First-principles data

- SrAu2Al2 (space group #129), (100) slab, 6.7 Å thick: DFT (PBEsol) (remark: doubtful) electronic DOS in a window of about ±0.2 eV centered on the Fermi energy 0.547 states/eV per atom
- Tl3TaSe4 (space group #217): r2SCAN+rVV10 and r2SCAN Froehlich coupling parameter of the electron polaron 2.12, e⁻ polaron binding energy 28 meV, conduction-band polaron mass 0.91 m₀, Frohlich coupling strength for holes 2.53, Eb (hole polaron) 34 meV, polaron mass for holes 1.4 m₀